Task: estimate the r2SCAN+U result for tetragonal Ni37O40 [I4/mmm].
Answer: energy of formation -1.19 eV per atom

Q: What does r2SCAN+U give for monoclinic NiFe2(PO4)2 [P21/c] (at T = 600 K)?
A: The lattice thermal conductivity is 3.2 W/(m K), the isotopically pure lattice thermal conductivity is 3.2 W/(m K), the lattice thermal conductivity in 100 nm grains is 2.7 W/(m K), the lattice thermal diffusivity is 0.99 mm²/s, the isochoric heat capacity is 3.19 MJ/(m³ K) and the heat capacity weighted anharmonic linewidth percent of frequency is 3.9.

Task: estimate the r2SCAN+rVV10 result for a film of PtIn2(110) [Fm-3m] on HfO2(100) [P42/nmc].
Answer: shortest distance across 2.24 Å and interface dipole 0.68 eV

Q: What does r2SCAN meta-GGA give for the (001) surface of PrP3O9 [C2221] (ending in half a plane of O over O and PO3)?
A: The mean surface energy is 0.85 J/m², the filled surface states above valence top is 1.14 eV, the empty surface states below conduction bottom is 2.60 eV and the mean tensile surface stress averaged over directions is 0.8 N/m.

Q: What does r2SCAN+rVV10 and r2SCAN give for orthorhombic Cs5Nb2S4Br9 [Immm]?
A: The strongest Raman line is 322 cm-1, the strongest Raman line percent of area is 13, the strongest Raman line efficiency is 120 ×10⁻⁹ per cm per sr, the total Raman efficiency is 920 ×10⁻⁹ per cm per sr and the mean electronic permittivity is 3.44.

Task: estimate the a learned potential result for non-crystalline Si0.92Al0.08OxNy (N/(N+O) = 0.33).
Answer: density 2.591 g/cm³, number density 77.791 atoms/nm³ and mean coordination of the cations 4.001

Q: What does r2SCAN meta-GGA give for tetragonal Sr5Au2O8 [I4/mmm] (at T = 600 K)?
A: The lattice thermal conductivity is 2.5 W/(m K), the isotopically pure lattice thermal conductivity is 2.5 W/(m K), the lattice thermal conductivity in 100 nm grains is 2.1 W/(m K), the lattice thermal diffusivity is 0.94 mm²/s, the isochoric heat capacity is 2.63 MJ/(m³ K) and the heat capacity weighted anharmonic linewidth percent of frequency is 5.6.

Q: What does HISS give for tetragonal SmMn2Sn2 [I4/mmm]?
A: The net moment is 1.21 μB per atom.

Q: What does r2SCAN meta-GGA give for RhAu3Zn7 [Cmcm]?
A: The nearest neighbours (Rh–Zn) is 2.55 Å and the nearest neighbours (Au–Zn) is 2.67 Å.

Q: What does HSE06 hybrid DFT give for rhombohedral CdScPS [R3m] (in the unit cell of CdInPS)?
A: The computed band gap is 2.85 eV.

Task: estimate the mBEEF result for rhombohedral Zr2Mo3Ir [R-3m].
Answer: energy of formation -0.36 eV per atom

Q: What does r2SCAN meta-GGA give for hexagonal SrIr6Si4 [P-6m2]?
A: The mean Bader charge (Sr) is 1.36 e, the mean Bader charge (Ir) is -0.97 e and the mean Bader charge (Si) is 1.11 e.

Task: estimate the r2SCAN+rVV10 result for C2H8N2O3 [Pna21].
Answer: distance to the next valence band 0.00 eV

Task: estimate the r2SCAN meta-GGA result for Hf6O [R-3].
Answer: rms displacement at 298 K (Hf, c) 0.062 Å, rms displacement at 298 K (Hf, perpendicular to c) 0.065 Å, rms displacement at 298 K (O, c) 0.068 Å and rms displacement at 298 K (O, perpendicular to c) 0.071 Å

Q: What does r2SCAN meta-GGA give for Y5MgS6 [C2/m]?
A: The energy of formation is -2.13 eV per atom.

Task: estimate the r2SCAN+rVV10 result for rhombohedral Rb2Pt2Cd [R-3m].
Answer: permittivity at 633 nm (ε1) -3.5 and permittivity at 633 nm (ε2) 4.7

Task: estimate the r2SCAN meta-GGA result for tetragonal Pt7InSb2 [I4/mmm].
Answer: electrons per atom (filled shells, Pt 5d) 9.1, band centre from the Fermi level (filled shells, Pt 5d) -3.29 eV, electrons per atom (filled shells, In 5s) 1.1, band centre from the Fermi level (filled shells, In 5s) -6.78 eV, electrons per atom (filled shells, In 5p) 2.1 and band centre from the Fermi level (filled shells, In 5p) -4.69 eV

Task: estimate the HSE06+SOC result for holes in rhombohedral SrHgO2 [R-3m].
Answer: Seebeck coefficient at 300 K (doping 1e+18 per cm³) 578 μV/K, Seebeck coefficient at 300 K (doping 1e+19 per cm³) 382 μV/K, Seebeck coefficient at 300 K (doping 1e+20 per cm³) 206 μV/K and Seebeck coefficient at 300 K (doping 1e+21 per cm³) 106 μV/K

Task: estimate the r2SCAN meta-GGA result for Sc2S [P63/mmc].
Answer: resistivity at 300 K 71.0 μΩ cm

Q: What does r2SCAN+U give for trigonal InGaMo2O8 [P-3m1]?
A: The mean Bader basin volume (In) is 26.1 Å³, the mean Bader basin volume (Ga) is 6.7 Å³, the mean Bader basin volume (Mo) is 11.3 Å³ and the mean Bader basin volume (O) is 17.2 Å³.

Task: estimate the r2SCAN+U result for CoTiF6 [C2/m].
Answer: mean spins with what they induce (Co) 3 μB

Task: estimate the rVV10 result for triclinic C16H11IO [P1].
Answer: computed smallest direct gap 1.965 eV

Q: What does DFT (PBEsol) give for HfTiAg [P4/nmm]?
A: The density of states within about 0.2 eV of the Fermi level is 0.690 states/eV per atom, the shear modulus (Hill average) is 53.86 GPa, the Young's modulus (Hill average) is 141.4 GPa, the elastic constant C11 is 162.9 GPa, the elastic constant C12 is 113.3 GPa and the elastic constant C13 is 92.69 GPa.

Q: What does WC give for the Ga_In defect (site 2 of 5) in tetragonal Mg3AgIn12 [P4/mmm] (8.33% Ga doping)?
A: The density of states within about 0.4 eV of the Fermi level is 0.397 states/eV per atom.

Task: estimate the r2SCAN meta-GGA result for YMnCoC2 [I-4m2].
Answer: field gradient Vzz (Co) 3.11 ×10²¹ V/m², field gradient's asymmetry (Co) 0.00, quadrupole coupling size (Co) 31.6 MHz, highest NQR line (Co) 6.78 MHz, field gradient Vzz (C) 1.31 ×10²¹ V/m² and field gradient's asymmetry (C) 0.91

Q: What does r2SCAN meta-GGA give for TiCuAu4 [Pmmm]?
A: The largest spin moment within a sphere is 0.67 μB.

Q: What does r2SCAN+rVV10 give for I4/mmm SrO2(001) on Immm LiC(011)?
A: The work of separation is 0.80 J/m², the shortest distance across is 1.99 Å and the interface dipole is 0.13 eV.

Q: What does r2SCAN+rVV10 give for P63/mmc Ru(10-10) on C2/c Ba2ZnO3(001)?
A: The shortest distance across is 2.01 Å and the interface dipole is 2.42 eV.

Q: What does DFT (PBEsol) give for monoclinic Ca2LuAgTe4 [P2/m] (remark: without LO-TO splitting)?
A: The top optical phonon is 209 cm⁻¹.

Q: What does PET-MAD-S 1.6 (machine-learned potential) give for tetragonal CaWSe4 [I41/a]?
A: The lowest optical phonon at the zone centre (negative if imaginary) is 41.00 cm⁻¹.

Task: estimate the r2SCAN+U result for monoclinic TiNbO4 [C2/m] (remark: without LO-TO splitting).
Answer: top optical phonon 823 cm⁻¹

Task: estimate the Meep, on r2SCAN result for orthorhombic Ni4GaGe3 [Pmc21].
Answer: wire-grid extinction ratio at 365 nm 25.7 dB and wire-grid transmittance at 365 nm 66 %